pilsenite (Bi4Te3), electron transport; r²SCAN with spin–orbit coupling (remark: The undoped crystal's own electrons and holes change the coefficient by 10 μV/K or more up to 10¹⁹ per cm³ at 300 K, up to 10²⁰ at 600 K and up to 10²⁰ at 900 K, and the second set's often at heavier doping and lower temperature too. Those values hang on the overlap, and on giving electrons and holes the same relaxation time. r2SCAN can close a real gap); largest ratio of power factor to scattering time at 600 K 59 ×10¹⁰ W/(m K² s); largest ratio of power factor to scattering time at 900 K 76 ×10¹⁰ W/(m K² s)
Sr3Al3Ge2SbO14 in P321, electrons; HSE06 with spin–orbit coupling; largest ratio of power factor to scattering time at room temperature 2.7 ×10¹⁰ W/(m K² s); largest ratio of power factor to scattering time at 600 K 7.4 ×10¹⁰ W/(m K² s); largest ratio of power factor to scattering time at 900 K 13 ×10¹⁰ W/(m K² s)
Sr5Sn3 in I4/mcm, hole-type charge carriers; r²SCAN with spin–orbit coupling (remark: The undoped crystal's own electrons and holes change the coefficient by 10 μV/K or more up to 10²¹ per cm³ at 300 K, up to 10²¹ at 600 K and up to 10²¹ at 900 K, and the second set's often at heavier doping and lower temperature too. Those values, of which some even have their sign reversed, hang on the overlap, and on giving electrons and holes the same relaxation time. r2SCAN can close a real gap. HSE06 gives these bands no gap); largest ratio of power factor to scattering time at room temperature 4.3 ×10¹⁰ W/(m K² s); largest ratio of power factor to scattering time at 600 K 2.5 ×10¹⁰ W/(m K² s)
La2Ti2O5Se2 in C2/m, electron transport; r²SCAN with spin–orbit coupling (remark: The undoped crystal's own electrons and holes change the coefficient by 10 μV/K or more up to 10¹⁹ per cm³ at 900 K, and the second set's often at heavier doping and lower temperature too. Those values hang on the gap, and on giving electrons and holes the same relaxation time. r2SCAN usually makes a gap too narrow. HSE06 gives these bands a gap of 1.50 eV); largest ratio of power factor to scattering time at room temperature 5.2 ×10¹⁰ W/(m K² s); largest ratio of power factor to scattering time at 900 K 24 ×10¹⁰ W/(m K² s)
orthorhombic perovskite KCaF3, electron transport; r²SCAN with spin–orbit coupling; largest ratio of power factor to scattering time at room temperature 3.2 ×10¹⁰ W/(m K² s); largest ratio of power factor to scattering time at 600 K 8.8 ×10¹⁰ W/(m K² s); largest ratio of power factor to scattering time at 900 K 16 ×10¹⁰ W/(m K² s)
As2Te3O11 in P-1, holes; r²SCAN with spin–orbit coupling; largest ratio of power factor to scattering time at room temperature 8.5 ×10¹⁰ W/(m K² s); largest ratio of power factor to scattering time at 600 K 16 ×10¹⁰ W/(m K² s); largest ratio of power factor to scattering time at 900 K 19 ×10¹⁰ W/(m K² s)
PdGeS in Pca21, hole-type charge carriers; r²SCAN with spin–orbit coupling (remark: The undoped crystal's own electrons and holes change the coefficient by 10 μV/K or more up to 10¹⁸ per cm³ at 300 K, up to 10¹⁹ at 600 K and up to 10²⁰ at 900 K, and the second set's often at heavier doping and lower temperature too. Those values, of which some even have their sign reversed, hang on the gap, and on giving electrons and holes the same relaxation time. r2SCAN usually makes a gap too narrow. HSE06 gives these bands a gap of 0.46 eV); maximum S²σ/τ at room temperature for abs(S) ≥ 100 μV/K 11 ×10¹⁰ W/(m K² s)
LuBiO4 in P2/c, hole-type charge carriers; r²SCAN with spin–orbit coupling (remark: The undoped crystal's own electrons and holes change the coefficient by 10 μV/K or more up to 10¹⁹ per cm³ at 900 K, and the second set's often at heavier doping and lower temperature too. Those values, of which some even have their sign reversed, hang on the gap, and on giving electrons and holes the same relaxation time. r2SCAN usually makes a gap too narrow. HSE06 gives these bands a gap of 2.06 eV); largest ratio of power factor to scattering time at room temperature 15 ×10¹⁰ W/(m K² s); largest ratio of power factor to scattering time at 600 K 30 ×10¹⁰ W/(m K² s); largest ratio of power factor to scattering time at 900 K 36 ×10¹⁰ W/(m K² s)
CdGaSbS in R3m, electron transport; r²SCAN with spin–orbit coupling (remark: The undoped crystal's own electrons and holes change the coefficient by 10 μV/K or more up to 10¹⁸ per cm³ at 600 K and up to 10¹⁸ at 900 K, and the second set's often at heavier doping and lower temperature too. Those values hang on the gap, and on giving electrons and holes the same relaxation time. r2SCAN usually makes a gap too narrow. HSE06 gives these bands a gap of 0.68 eV); largest ratio of power factor to scattering time at room temperature 1.3 ×10¹⁰ W/(m K² s); largest ratio of power factor to scattering time at 600 K 3.9 ×10¹⁰ W/(m K² s); largest ratio of power factor to scattering time at 900 K 8.2 ×10¹⁰ W/(m K² s)
cubic BaF2 in Fm-3m, electron transport; HSE06 with spin–orbit coupling; largest ratio of power factor to scattering time at room temperature 6.3 ×10¹⁰ W/(m K² s); largest ratio of power factor to scattering time at 600 K 22 ×10¹⁰ W/(m K² s); largest ratio of power factor to scattering time at 900 K 42 ×10¹⁰ W/(m K² s)
Ag2HgGeTe3Se in Cm, hole-type charge carriers; r²SCAN with spin–orbit coupling (remark: The undoped crystal's own electrons and holes change the coefficient by 10 μV/K or more up to 10¹⁸ per cm³ at 300 K, up to 10¹⁹ at 600 K and up to 10²⁰ at 900 K, and the second set's often at heavier doping and lower temperature too. Those values, of which some even have their sign reversed, hang on the gap, and on giving electrons and holes the same relaxation time. r2SCAN usually makes a gap too narrow. HSE06 gives these bands a gap of 0.38 eV); largest ratio of power factor to scattering time at room temperature 7.5 ×10¹⁰ W/(m K² s); largest ratio of power factor to scattering time at 600 K 25 ×10¹⁰ W/(m K² s); largest ratio of power factor to scattering time at 900 K 42 ×10¹⁰ W/(m K² s)
layered LiRhO2 in R-3m, holes; r²SCAN with spin–orbit coupling; largest ratio of power factor to scattering time at room temperature 30 ×10¹⁰ W/(m K² s); largest ratio of power factor to scattering time at 600 K 37 ×10¹⁰ W/(m K² s); largest ratio of power factor to scattering time at 900 K 35 ×10¹⁰ W/(m K² s)
defect chalcopyrite HgGa2Se4, hole-type charge carriers; r²SCAN with spin–orbit coupling; largest ratio of power factor to scattering time at room temperature 10 ×10¹⁰ W/(m K² s); largest ratio of power factor to scattering time at 600 K 31 ×10¹⁰ W/(m K² s); largest ratio of power factor to scattering time at 900 K 48 ×10¹⁰ W/(m K² s)
Sr2Ca(BO3)2 in C2/m, hole-type charge carriers; HSE06 with spin–orbit coupling; largest ratio of power factor to scattering time at room temperature 10 ×10¹⁰ W/(m K² s); largest ratio of power factor to scattering time at 600 K 22 ×10¹⁰ W/(m K² s); largest ratio of power factor to scattering time at 900 K 30 ×10¹⁰ W/(m K² s)
PbTe2 in Pa-3, holes; HSE06 with spin–orbit coupling; maximum S²σ/τ at 600 K for abs(S) ≥ 100 μV/K 6.8 ×10¹⁰ W/(m K² s); maximum S²σ/τ at 900 K for abs(S) ≥ 100 μV/K 13 ×10¹⁰ W/(m K² s)
AgBiSnS3 in P21/m, electron transport; r²SCAN with spin–orbit coupling (remark: The undoped crystal's own electrons and holes change the coefficient by 10 μV/K or more up to 10¹⁸ per cm³ at 900 K, and the second set's often at heavier doping and lower temperature too. Those values hang on the gap, and on giving electrons and holes the same relaxation time. r2SCAN usually makes a gap too narrow. HSE06 gives these bands a gap of 1.23 eV); largest ratio of power factor to scattering time at room temperature 16 ×10¹⁰ W/(m K² s); largest ratio of power factor to scattering time at 600 K 37 ×10¹⁰ W/(m K² s); largest ratio of power factor to scattering time at 900 K 51 ×10¹⁰ W/(m K² s)
AgCuIn2S4 in I-4, electrons; HSE06 with spin–orbit coupling; largest ratio of power factor to scattering time at room temperature 1.5 ×10¹⁰ W/(m K² s); largest ratio of power factor to scattering time at 600 K 4.2 ×10¹⁰ W/(m K² s); largest ratio of power factor to scattering time at 900 K 7.5 ×10¹⁰ W/(m K² s)
NaBa2ReO6 in Fm-3m, electron transport; HSE06 with spin–orbit coupling; largest ratio of power factor to scattering time at room temperature 13 ×10¹⁰ W/(m K² s); largest ratio of power factor to scattering time at 600 K 30 ×10¹⁰ W/(m K² s); largest ratio of power factor to scattering time at 900 K 38 ×10¹⁰ W/(m K² s)
SiO2 in Cmc21, electrons; r²SCAN with spin–orbit coupling; largest ratio of power factor to scattering time at room temperature 3.2 ×10¹⁰ W/(m K² s); largest ratio of power factor to scattering time at 600 K 8.5 ×10¹⁰ W/(m K² s); largest ratio of power factor to scattering time at 900 K 13 ×10¹⁰ W/(m K² s)
InS in I4/mmm, hole-type charge carriers; r²SCAN with spin–orbit coupling (remark: The undoped crystal's own electrons and holes change the coefficient by 10 μV/K or more up to 10¹⁹ per cm³ at 600 K and up to 10²⁰ at 900 K, and the second set's often at heavier doping and lower temperature too. Those values, of which some even have their sign reversed, hang on the gap, and on giving electrons and holes the same relaxation time. r2SCAN usually makes a gap too narrow. HSE06 gives these bands a gap of 0.63 eV); largest ratio of power factor to scattering time at room temperature 9.2 ×10¹⁰ W/(m K² s); largest ratio of power factor to scattering time at 600 K 30 ×10¹⁰ W/(m K² s); largest ratio of power factor to scattering time at 900 K 62 ×10¹⁰ W/(m K² s)
monoclinic K2SnCl6, hole-type charge carriers; r²SCAN with spin–orbit coupling; largest ratio of power factor to scattering time at room temperature 15 ×10¹⁰ W/(m K² s); largest ratio of power factor to scattering time at 600 K 19 ×10¹⁰ W/(m K² s); largest ratio of power factor to scattering time at 900 K 20 ×10¹⁰ W/(m K² s)
Ba2BN2F in Pnma, hole-type charge carriers; r²SCAN with spin–orbit coupling; largest ratio of power factor to scattering time at room temperature 9.6 ×10¹⁰ W/(m K² s); largest ratio of power factor to scattering time at 600 K 20 ×10¹⁰ W/(m K² s)
K3NaW2O8 in C2/c, hole-type charge carriers; r²SCAN with spin–orbit coupling (remark: The holes are so heavy that they may hop rather than move in bands, which the calculation assumes); largest ratio of power factor to scattering time at room temperature 9.5 ×10¹⁰ W/(m K² s); largest ratio of power factor to scattering time at 600 K 9.6 ×10¹⁰ W/(m K² s); largest ratio of power factor to scattering time at 900 K 8.9 ×10¹⁰ W/(m K² s)
InGeO3 in P-31m, hole-type charge carriers; r²SCAN with spin–orbit coupling; maximum S²σ/τ at room temperature for abs(S) ≥ 100 μV/K 12 ×10¹⁰ W/(m K² s)